[PBEsol] Al in Fm-3m: unit cell volume = 65.13 Å³, number of atoms in the cell = 4
[r2SCAN+rVV10] C8H16CuN6O7 in P-1: unit cell volume (Z = 2) = 687.8 Å³
[PBEsol] W5Ru3 in Cmmm: unit cell volume = 239.0 Å³, number of formula units Z = 2
[r²SCAN] orthorhombic Sc₄Ni₂In₃Si in Pmma, orthorhombic: unit cell volume = 774.0 Å³, number of atoms in the cell = 40
[PBE] HgLi3 in Fm-3m: unit cell volume = 282.7 Å³, number of atoms in the cell = 16
[r²SCAN] cubic Y₆Cu₁₆Al₇ in Fm3̄m, cubic: unit cell volume (116 atoms) = 1846 Å³
[r²SCAN] monoclinic GaAlBi in P2₁/m, monoclinic: unit cell volume (6 atoms) = 140.3 Å³
[PBEsol] cubic TaSi in Pm3̄m, cubic: unit cell volume (Z = 1) = 30.45 Å³
[PBEsol] NbWO4 in Cmmm: unit cell volume (Z = 2) = 135.6 Å³
[r²SCAN] rhombohedral ScIrS₃ in R3̄, rhombohedral: unit cell volume (hexagonal axes, 30 atoms) = 557.1 Å³
[PBE] Ti2NiSi6 in Immm: unit cell volume = 277.8 Å³, number of formula units Z = 2
[r²SCAN] orthorhombic Hf₂Ti₂Al₃ in Cmmm, orthorhombic: unit cell volume = 245.5 Å³, number of formula units Z = 2, volume per atom = 17.54 Å³
[PBE] tetragonal LiBiZr₂O₆ in P4/mmm, tetragonal: unit cell volume = 140.6 Å³, number of atoms in the cell = 10
[r²SCAN] Li3N in Fm-3m: unit cell volume (16 atoms) = 122.4 Å³, volume per atom = 7.650 Å³
[r2SCAN+rVV10] Rb2ZnSiTe2Se2 in P-421m: unit cell volume = 483.4 Å³, number of formula units Z = 2, volume per atom = 30.21 Å³
[rVV10] hexagonal SnZnS₂ in P6₃mc, hexagonal: unit cell volume = 194.6 Å³, number of formula units Z = 2, volume per atom = 24.33 Å³
[r²SCAN] trigonal KGeP in P3m1, trigonal: unit cell volume (Z = 1) = 75.70 Å³
[r2SCAN+rVV10] Ta2NiS5 in Cmcm: unit cell volume = 630.4 Å³, number of formula units Z = 4
[PET-MAD-S 1.6 (machine-learned potential)] tetragonal Cu₂CdSiSe₄ in I4̄, tetragonal: unit cell volume = 360.4 Å³, number of formula units Z = 2
[PBEsol] monoclinic Pb₅Se₅Te in C2/m, monoclinic: unit cell volume = 659.6 Å³, number of atoms in the cell = 22, volume per atom = 29.98 Å³
[r²SCAN] rhombohedral BaAl₂O(BO₃)₂ in R32, rhombohedral: unit cell volume (hexagonal axes) = 535.7 Å³, number of atoms in the cell = 36
[HSE06] monoclinic KNa₂TlBrCl₃ in Pm, monoclinic: unit cell volume (Z = 1) = 230.3 Å³
[MEAM (force field)] VPd in P4/mmm: unit cell volume (Z = 1) = 28.72 Å³
[PBEsol] orthorhombic ScVNb₂O₈ in C222, orthorhombic: unit cell volume = 298.8 Å³, number of formula units Z = 2, volume per atom = 12.45 Å³